Compound, Space group, Method, Result
K2Th(AsO4)2, P21/c, r2SCAN, linear pressure coefficient of Eg 55.4 meV/GPa; calculated bandgap volume deformation potential αV -2.65 eV; calculated dE_g^dir/d ln V -2.26 eV; bulk modulus 47.9 GPa
CaAg2Se2, P-3m1, r2SCAN, average second-order on-site IFC of Ag atoms 37 N/m; average second-order on-site IFC of Ca atoms 63 N/m; average second-order on-site IFC of Se atoms 86 N/m
SrLa2WO7, P21/c, r2SCAN+rVV10, volume 14.0 Å³ per atom
SbP3O4F4, P1, rVV10, min. optical phonon freq. at Γ (imag. as negative) 28.75 cm⁻¹